CaMg2Ru (Cmcm)
functional: r2SCAN meta-GGA
unscreened plasma energy of free electrons: 3.70 eV
least unscreened plasma energy over polarisations: 3.31 eV
lowest plasmon: 6.50 eV
plasmonic quality −ε1/ε2 at 633 nm: 0.16
sunlight absorbed by an opaque piece: 39 %
daylight through a 10 nm film: 26 %

CaCuBi2 (P4/nmm)
functional: r2SCAN+rVV10
unscreened plasma energy of free electrons: 4.86 eV
least unscreened plasma energy over polarisations: 3.02 eV
lowest plasmon: 13.39 eV
plasmonic quality −ε1/ε2 at 633 nm: 0.93
sunlight absorbed by an opaque piece: 36 %
daylight through a 10 nm film: 57 %